First-principles data

We ran r2SCAN with HSE06 band edges on the point defect Sb_Sn in Sn2BaO3 (space group #15) (under the most favorable growth conditions for the defect) (remark: further charges may be stable) and found that its formation energy with Fermi level in mid gap is 0.65 eV.
When N on C's site in 21R-SiC (space group R3m) (site 3a at 0 0 0.13, in the growth that favours it most) is calculated with r2SCAN with HSE06 band edges, the formation energy with Fermi level in mid gap is 0.08 eV.
We ran r2SCAN with HSE06 band edges on the point defect Cu_Si in CuLa3SiS7 (space group #173) (under the most favorable growth conditions for the defect) and found that its formation energy with Fermi level in mid gap is 0.78 eV.
When Ge vacancy in Dy3AgGeS7 (space group P63) (in the growth that favours it most) is calculated with r2SCAN with HSE06 band edges (remark: further charges may be stable), the formation energy with Fermi level in mid gap is 2.40 eV.
When the point defect V_Mg in magnesium diselenite (MgSe2O5) (space group #60) (under the most favorable growth conditions for the defect) is calculated with r2SCAN with HSE06 band edges, the formation energy with Fermi level in mid gap is 1.04 eV.
We ran r2SCAN with HSE06 band edges on the point defect Si_As in Ga2CaAs2 (space group #194) (under the most favorable growth conditions for the defect) and found that its formation energy with Fermi level in mid gap is -0.06 eV.
We ran r2SCAN with HSE06 band edges on the point defect Te_Sb in AgCaSb (space group #62) (under the most favorable growth conditions for the defect) (remark: further charges may be stable) and found that its formation energy with Fermi level in mid gap is 1.37 eV.
When the point defect V_Se in BaB2Se6 (space group #64) (Wyckoff site 16g, x = 0.21, y = 0.19, z = 0.59, growth conditions minimizing the defect's E_form) is calculated with r2SCAN with HSE06 band edges (remark: further charges may be stable), the formation energy with Fermi level in mid gap is 1.07 eV.
We ran r2SCAN with HSE06 band edges on the point defect Li_Be in ordered BeSn0.5Ge0.5P2 (space group #82) (Wyckoff 2c, x = 0, y = 0.5, z = 0.25, in the chemical potential limit that most favors the defect) and found that its formation energy with Fermi level in mid gap is 0.77 eV.
When N on O's site in delafossite AgInO2 (space group R-3m) (in equilibrium with the phases into which the crystal would decompose) is calculated with r2SCAN with HSE06 band edges (remark: further charges may be stable), the formation energy with Fermi level in mid gap is 5.07 eV.
When vanadium substituting for gallium in wurtzite gallium(III) arsenide (under the most favorable growth conditions for the defect) is calculated with r2SCAN with HSE06 band edges, the formation energy with Fermi level in mid gap is 1.22 eV.
When the point defect F_S in orpiment (arsenic(III) sulfide) (4e site at (0.06, 0.71, 0.12), most favorable growth conditions for the defect) is calculated with r2SCAN+rVV10 with HSE06 band edges, the formation energy with Fermi level in mid gap is 1.19 eV.
We ran r2SCAN with HSE06 band edges on Ca vacancy in K2NiF4-type Ca2GeO4 (space group I4/mmm) (in the growth that favours it most) and found that its formation energy with Fermi level in mid gap is 0.73 eV.
When the point defect Li_Hg in cinnabar-type mercuric selenide (under the most favorable growth conditions for the defect) is calculated with r2SCAN+rVV10 with HSE06 band edges (remark: further charges may be stable), the formation energy with Fermi level in mid gap is 0.32 eV.
We ran r2SCAN with HSE06 band edges on the point defect F_O in huntite-type neodymium gallium borate (9e site at (0.85, 0, 0.5), most favorable growth conditions for the defect) (remark: further charges may be stable) and found that its formation energy with Fermi level in mid gap is 0.90 eV.
When O vacancy in Ag2CO3 (space group P21/m) (site 4f at 0.29 0.63 0.41, in equilibrium with the phases into which the crystal would decompose) is calculated with r2SCAN with HSE06 band edges (remark: further charges may be stable), the formation energy with Fermi level in mid gap is 2.32 eV.
We ran r2SCAN+rVV10 with HSE06 band edges on the point defect Vac_O in AgVO3·H2O (space group #62) (Wyckoff 4c, x = 0.45, y = 0.25, z = 0.84, in the chemical potential limit that most favors the defect) and found that its formation energy with Fermi level in mid gap is 2.02 eV.
When the point defect V_Sb in BaSb2Se4 (space group #14) (4e site at (0.4, 0.03, 0.59), most favorable growth conditions for the defect) is calculated with r2SCAN+rVV10 with HSE06 band edges, the formation energy with Fermi level in mid gap is 0.40 eV.
When the point defect O_i in lutetium tantalate (LuTaO4) (space group #88) (under the most favorable growth conditions for the defect) is calculated with r2SCAN with HSE06 band edges (remark: further charges may be stable), the formation energy with Fermi level in mid gap is 1.70 eV.
When the point defect Mg_Y in B-type yttria (Wyckoff 4i, x = 0.47, y = 0, z = 0.19, growth conditions giving the defect its lowest formation energy) is calculated with r2SCAN with HSE06 band edges, the formation energy with Fermi level in mid gap is 0.05 eV.
When Sr on Ra's site in Ra2SrSe3 (space group P-3m1) (in the growth that favours it most) is calculated with r2SCAN+rVV10 with HSE06 band edges, the formation energy with Fermi level in mid gap is 0.14 eV.
When the point defect F_O in mercury(II) hydroxide nitrate (Hg(NO3)(OH)) (space group #14) (4e site (0.11, 0.63, 0.9), in equilibrium with the decomposition products of the host) is calculated with r2SCAN+rVV10 with HSE06 band edges, the formation energy with Fermi level in mid gap is 1.13 eV.
We ran r2SCAN with HSE06 band edges on Zr on Y's site in YSc3O6 (space group Ia-3) (in the growth that favours it most) and found that its formation energy with Fermi level in mid gap is -1.67 eV.
When interstitial H in PbTeO3 (space group P41) (in the growth that favours it most) is calculated with r2SCAN with HSE06 band edges, the formation energy with Fermi level in mid gap is 0.24 eV.
We ran r2SCAN with HSE06 band edges on Cl on O's site in Al4TiO8 (space group C2/m) (site 4i at 0.44 0 0.08, in the growth that favours it most) (remark: further charges may be stable) and found that its formation energy with Fermi level in mid gap is -0.06 eV.
We ran r2SCAN with HSE06 band edges on Cr on Zr's site in SrZrF6 (space group Cmme) (in the growth that favours it most) and found that its formation energy with Fermi level in mid gap is 0.80 eV.
We ran r2SCAN with HSE06 band edges on Sc on Zr's site in ZrO2 (space group Pca21) (in the growth that favours it most) (remark: further charges may be stable) and found that its formation energy with Fermi level in mid gap is -0.15 eV.
When the point defect V_O in Ti2La2O5S2 (space group #139) (Wyckoff site 8g, x = 0, y = 0.5, z = 0.09, growth conditions minimizing the defect's E_form) is calculated with r2SCAN with HSE06 band edges (remark: further charges may be stable; By its imaginary polar vibration the perfect crystal would distort at 0 K, and these numbers are for the undistorted form), the formation energy with Fermi level in mid gap is 0.09 eV.
We ran r2SCAN with HSE06 band edges on Sb on Se's site in RuSe2 (space group Pa-3) (in the growth that favours it most) and found that its formation energy with Fermi level in mid gap is 1.42 eV.
When the point defect N_Se in NbCu3Se2S2 (space group #35) (under the most favorable growth conditions for the defect) is calculated with r2SCAN with HSE06 band edges (remark: further charges may be stable), the formation energy with Fermi level in mid gap is 2.58 eV.
We ran r2SCAN+rVV10 with HSE06 band edges on interstitial H in Ba2CaAl2P4 (space group C2/m) (in the growth that favours it most) and found that its formation energy with Fermi level in mid gap is 0.91 eV.
When the point defect C_N in ordered Ga0.5Al0.5N (space group #26) (Wyckoff 2a (0, 0.17, 0.39), at the chemical potential limit that most favors the defect) is calculated with r2SCAN with HSE06 band edges, the formation energy with Fermi level in mid gap is 2.47 eV.